First-principles data

DFT-r2SCAN predicts that trigonal elemental silicon (Si) (P-3m1) has a volume of the conventional unit cell of 1484 Å³ and a number of atoms in the cell of 74.

B3LYP gives monoclinic In<sub>2</sub>Ag<sub>2</sub>GeSe<sub>6</sub> (Cc) a volume of the conventional unit cell (Z = 4) of 1292 Å³.

PET-OMat-S (machine-learned potential) gives orthorhombic NiIrLaCa (Amm2) a conventional cell volume of 185.9 Å³ and a number of atoms in the cell of 8.

DFT (LDA) predicts that trigonal PtCu<sub>2</sub> (P-3m1) has a unit cell volume (3 atoms) of 37.29 Å³ and a volume per atom of 12.43 Å³.

DFT (LDA) predicts that trigonal Si<sub>3</sub>C (P31m) has a unit cell volume (Z = 3) of 172.6 Å³.

PET-MAD-S 1.6 (machine-learned potential) predicts that BaMg2PtAu (I4mm) has a volume of the conventional unit cell of 239.2 Å³ and a number of formula units Z of 2.

DFT-r2SCAN predicts that Ti4Au2Al3 (I4/mmm) has a volume of the unit cell of 296.1 Å³, a number of formula units Z of 2 and a volume per atom of 16.45 Å³.

DFT-PBEsol predicts that Ca3GeSe4 (P4/mmm) has a unit cell volume of 196.2 Å³ and a number of formula units Z of 1.

r²SCAN+rVV10 predicts that tetragonal SnCaS<sub>2</sub> (P4/mmm) has a cell volume V of 94.20 Å³ and a number of atoms in the cell of 4.

rev-vdW-DF2 predicts that orthorhombic monochlorogermane (GeH<sub>3</sub>Cl) (Cmc2<sub>1</sub>) has a conventional cell volume (Z = 4) of 317.9 Å³.

DFT-r2SCAN gives tetragonal Cd<sub>2</sub>Pb<sub>3</sub>S<sub>5</sub> (I4/mmm) a unit-cell volume (Z = 2) of 486.2 Å³.

revTPSS predicts that orthorhombic CoFe<sub>2</sub>NbScSi (Cmc2<sub>1</sub>) has a cell volume V of 314.9 Å³ and a number of formula units Z of 4.

DFT-PBEsol gives tetragonal Ca<sub>2</sub>LiNSe (P4/mmm) a conventional cell volume of 90.07 Å³ and a number of formula units Z of 1.

HISS predicts that orthorhombic ZnPt (Pmmn) has a cell volume (4 atoms) of 57.99 Å³ and a volume per atom of 14.50 Å³.

DFT-PBEsol predicts that Sn3N4 (I-43d) has a volume of the unit cell of 409.4 Å³, a number of atoms in the cell of 28 and a volume per atom of 14.62 Å³.

DFT-r2SCAN predicts that hexagonal AlCu<sub>3</sub>U<sub>2</sub> (P6<sub>3</sub>/mmc) has a cell volume V (Z = 2) of 199.3 Å³ and a volume per atom of 16.61 Å³.